First-principles data

[r2SCAN+rVV10] NbSe2Cl2 (P-1), at 600 K: phonon frequency below which 50% of the heat is carried = 39 1/cm, phonon frequency below which 90% of the heat is carried = 80 1/cm
[DFT (r2SCAN)] Cu2SiTe2Se (Cmc21, #36): upper-bound estimate of the polarization reversal barrier Eb = 197 meV per atom, upper bound on the polar well depth = 197 meV per atom, upper bound on the ideal switching field = 35.1 MV/cm, energy of the nonpolar reference structure relative to the polar phase = 197 meV per atom
[r2SCAN+U] Ba2CaCuMn2F14 (C2/c, #15): absolute value of the nuclear quadrupole coupling constant of calcium = 1.87 MHz, position of the highest-frequency peak in the calcium NQR spectrum = 0.357 MHz, electric field gradient Vzz at Cu = -20.2 ×10²¹ V/m², Cu quadrupolar asymmetry parameter ηQ = 0.10, absolute value of the nuclear quadrupole coupling constant of copper = 107 MHz, position of the highest-frequency peak in the copper NQR spectrum = 53.8 MHz
[DFT (r2SCAN)] V4Ru5Cu (P4/mmm, #123): G = 110 GPa, Young's modulus E = 288 GPa, Poisson's coefficient ν = 0.31, crystallographic density Dx = 9.70 g/cm³, modulus of hydrostatic compression = 253 GPa, elastic anisotropy index Aᵁ = 0.07
[DFT (r2SCAN)] Nb2Mn4Si5 (Ibam, #72): elastic modulus c44 = 90.7 GPa, elastic modulus c55 = 67.5 GPa, elastic modulus c66 = 116 GPa
[DFT (r2SCAN)] Na4Ba4CaCd3Ga4Se16 (I-4): volume = 28.2 Å3/atom
[r2SCAN+rVV10] Cs4Ca3PuCl12 (Im-3m): magnitude of the spin contribution to the plutonium magnetic moment in the presence of SOC = 5.20 Bohr magnetons, net spin moment μS from a spin-orbit calculation = 5.86 μB per formula unit
[r2SCAN+rVV10 and r2SCAN] ordered Hg0.5Cd0.5S (Pmn21, #31): maximum thickness-shear electromechanical coupling coefficient k² = 8.1 %, maximum effective transverse piezoelectric coefficient e31,f = 0.71 C/m², highest piezoelectric harvester figure of merit = 3.9 GPa
[r2SCAN+rVV10 with HSE06 band edges] CoSi2(111)/1L MoS2 (remark: this method failed a lab check: a barrier's change between two contacts, against spectra): n-type SBH = 0.987 eV, p-type SBH = 1.09 eV
[DFT (r2SCAN)] BaTi2F10 (C2/c, #15): bulk modulus K = 52 GPa
[DFT (r2SCAN)] IrCu2 (C2/m, #12): N(EF) including spin-orbit coupling = 0.52 per eV per atom, E_coh with spin-orbit coupling = 4.68 eV atom⁻¹
[r2SCAN with spin–orbit coupling] CsHS2O7 (P-1), electrons: thermopower at 900 K for a doping level of 1e+18 cm⁻³ = -569 uV/K, thermopower at 900 K for a doping level of 1e+19 cm⁻³ = -372 uV/K, thermopower at 900 K for a doping level of 1e+20 cm⁻³ = -185 uV/K
[DFT (r2SCAN)] NbFe (Pm-3m, #221): average Bader volume of Nb = 14.7 Å3, average Bader volume of Fe = 14.5 Å3
[r2SCAN+rVV10] film of ZnCN2(100) on Si3Ge(210) [diamond structure (310)]: W_sep = 1.47 J/m2, d_min (film–substrate) = 1.83 angstrom, interface dipole Δ = -0.200 eV
[r2SCAN+rVV10] Cd2ZnSe2S (Cmc21, #36): phonon free energy at 50 K = 27 meV per atom, phonon free energy at 100 K = 21 meV per atom, phonon free energy at 200 K = -3 meV per atom, phonon free energy at 298 K = -37 meV per atom, phonon free energy at 600 K = -187 meV per atom, phonon free energy at 1000 K = -445 meV per atom
[DFT (r2SCAN)] HfZr5 (P-62m, #189): CIELAB lightness = 83, colour parameter a* = -2, CIELAB b* = 2, CIELAB chroma = 3